Computed values

Q: What does r2SCAN give for a neutral germanium-site vacancy (VGe) in Co2Si-type Ni₂Ge (μ_Ge at the Ge-rich limit)?
A: The E_f (unrelaxed) is 1.99 eV and the change in total magnetic moment is 0.0 μB.

Task: estimate the PBEsol result for Mg₂In (Pmmn).
Answer: E_f -0.10 eV atom⁻¹

Task: estimate the PBEsol result for YSb₂O₄Cl (P4/mmm).
Answer: elastic constant C13 35.30 GPa, elastic constant C33 103.6 GPa, elastic constant C44 27.36 GPa, Poisson's ratio (Voigt–Reuss–Hill average) 0.271, isotropic aggregate V_P 5.014 km s⁻¹ and v_t (polycrystal) 2.809 km s⁻¹

Task: estimate the LDA result for arsenic substituting for sulfur (AsS) (site 4 of 4) in ordered In₀.₇₅Ga₀.₂₅Se₀.₅S₀.₅ (P3m1) (1 in every 12 substituted) (remark: doubtful).
Answer: total spin magnetic moment of the cell 0.483 μB and highest spin moment of any atom 0.122 μB

Task: estimate the r2SCAN result for NbMnPd₆ (P4/mmm).
Answer: Nb 4d electron count per atom (filled states) 3.9, occupied Nb 4d band center relative to the Fermi level -3.24 eV, Mn 3d electron count per atom (filled states) 5.4, occupied Mn 3d band center relative to the Fermi level -3.02 eV, Pd 4d electron count per atom (filled states) 9.3 and occupied Pd 4d band center relative to the Fermi level -3.00 eV

Task: estimate the r2SCAN result for Ti3Te3S (P21/m).
Answer: calculated electronic band gap E_g with SOC included 0.00 eV

Q: What does r2SCAN give for Ti₄MnCu₃ (P4/mmm)?
A: The shear modulus G is 51.4 GPa, the elastic modulus (E) is 138 GPa, the Poisson's ratio is 0.35, the D_calc is 6.47 g/cm^3, the bulk modulus B is 148 GPa and the universal anisotropic index is 0.36.

Q: What does r2SCAN give for half-Heusler MgAuSn?
A: The Drude plasma frequency is 6.8 eV, the root-mean-square Fermi velocity is 1.09 ×10⁶ m/s, the total DOS at the Fermi level (both spins) is 0.33 per eV per atom, the dimensionless electron–phonon coupling (EPC) strength λ is 0.31, the transport electron-phonon coupling constant is 0.29 and the phonon energy at which the cumulative transport electron-phonon coupling reaches half its total is 15 meV.